First-principles data

At the r2SCAN+rVV10 level, orthorhombic thallium mercury selenide (Tl2HgSe2) [Pbam, No. 55] shows a volume of the unit cell (10 atoms) of 296.6 Å³ and a volume per atom of 29.66 Å³.

At the r2SCAN+rVV10 level, MoNSeO7 [P-1] shows a cell volume V of 261.0 Å³, a number of atoms in the cell of 20 and a volume per atom of 13.05 Å³.

According to MACE-MPA-0 (machine-learned potential), tetragonal Ta2MoNi intermetallic [P4/mmm, No. 123] has a unit cell volume of 62.94 Å³ and a number of atoms in the cell of 4.

At the HSE06 level, Sr4AgAsSeS2 [P63/mmc] shows a unit cell volume of 497.7 Å³ and a number of atoms in the cell of 18.

According to r2SCAN+U, tetragonal NiRhTeO6 [P42nm, No. 102] has a volume of the unit cell of 192.2 Å³, a number of atoms in the cell of 18 and a volume per atom of 10.68 Å³.

At the GFN1-xTB (tight binding) level, W12TaMo [P-1] shows a unit cell volume of 235.5 Å³, a number of atoms in the cell of 14 and a volume per atom of 16.82 Å³.

At the LAK level, orthorhombic Sn2GeSi5 [Cmm2, No. 35] shows a unit cell volume of 392.2 Å³, a number of atoms in the cell of 16 and a volume per atom of 24.51 Å³.

At the PET-OMAD-S (machine-learned potential) level, orthorhombic scandium indium nitride (ScIn2N3) [Imm2, No. 44] shows a cell volume V (Z = 2) of 180.7 Å³.

According to r2SCAN, orthorhombic indium tantalum vanadium oxide (In6TaVO8) [Pmm2, No. 25] has a volume of the unit cell (16 atoms) of 307.8 Å³ and a volume per atom of 19.24 Å³.

At the PBEsol level, rhombohedral Ag3Ni3Al intermetallic [R3m, No. 160] shows a unit cell volume (hexagonal axes) of 285.9 Å³ and a number of atoms in the cell of 21.

At the HSE06 level, cubic WIr7 intermetallic [Fm-3m, No. 225] shows a conventional cell volume (Z = 4) of 452.4 Å³.

According to MACE-MPA-0 (machine-learned potential), monoclinic bismuth zirconium tungsten oxide (Bi2ZrWO8) [C2, No. 5] has a unit-cell volume (Z = 2) of 335.2 Å³.

According to SCAN, hcp Tc has a volume of the unit cell (2 atoms) of 28.16 Å³.

According to PBE, α-MgH2 [P42/mnm] has a unit cell volume (Z = 2) of 61.56 Å³.

According to r2SCAN, tetragonal Ti2NbZn3 intermetallic [P4/mmm, No. 123] has a conventional cell volume of 92.43 Å³ and a number of formula units Z of 1.

According to r2SCAN, orthorhombic LaSbO4 [Cmc21, No. 36] has a cell volume (Z = 4) of 327.2 Å³.

According to PBEsol, cubic Ta2WRu intermetallic [Fm-3m, No. 225] has a cell volume (16 atoms) of 255.3 Å³ and a volume per atom of 15.96 Å³.

According to PET-OMat-S (machine-learned potential), rhombohedral WRuCoAl9 intermetallic [R3, No. 146] has a conventional cell volume (hexagonal axes, 36 atoms) of 529.9 Å³.

At the PET-OMAD-S (machine-learned potential) level, rhombohedral zinc mercury titanium oxide (ZnHgTi2O6) [R3, No. 146] shows a unit cell volume (hexagonal axes) of 332.8 Å³ and a number of formula units Z of 3.

At the HSE06 level, SrLaMgPN4 [I-4] shows a cell volume V of 225.0 Å³ and a number of atoms in the cell of 16.

According to r2SCAN, rhombohedral indium aluminum phosphide (In3Al2P5) [R3m, No. 160] has a unit cell volume (hexagonal axes) of 707.1 Å³ and a number of formula units Z of 3.

According to HSE06, SrLaAg2Sb2 [P-3m1] has a unit cell volume (6 atoms) of 167.4 Å³ and a volume per atom of 27.90 Å³.

At the r2SCAN level, SnF4 [I41/a] shows a conventional cell volume of 235.2 Å³ and a number of formula units Z of 4.

At the PET-OMat-S (machine-learned potential) level, orthorhombic Mo4Pt3Cu intermetallic [Cmm2, No. 35] shows a unit cell volume (16 atoms) of 240.4 Å³.

At the SevenNet-0 (machine-learned potential) level, FeNiTlS2 [I-4m2] (remark: not the ground state) shows a unit cell volume (Z = 2) of 188.5 Å³.

At the r2SCAN level, orthorhombic Zr3BN5 [Pmmm, No. 47] shows a unit cell volume (9 atoms) of 129.2 Å³.

At the PBEsol level, Al3GaN4 [Pm-3m] shows a unit cell volume of 68.66 Å³ and a number of atoms in the cell of 8.

According to SevenNet-0 (machine-learned potential), triclinic chromium aluminum sulfide (CrAl2S4) [P-1, No. 2] (remark: doubtful) has a unit cell volume (7 atoms) of 120.6 Å³.

According to r2SCAN, monoclinic Rh5Ir2Pt5 intermetallic [C2/m, No. 12] has a unit cell volume of 346.6 Å³ and a number of atoms in the cell of 24.

At the Stillinger-Weber (force field) level, rhombohedral Hg5S2SeTe2 [R3m, No. 160] shows a unit cell volume (hexagonal axes) of 865.1 Å³, a number of formula units Z of 3 and a volume per atom of 28.84 Å³.

At the r2SCAN level, orthorhombic Ca3Pt3In intermetallic [Cmcm, No. 63] shows a unit cell volume (Z = 4) of 642.6 Å³.

According to r2SCAN, triclinic BaZn3(NH2)3F5 [P1, No. 1] has a unit-cell volume of 235.4 Å³, a number of formula units Z of 1 and a volume per atom of 13.08 Å³.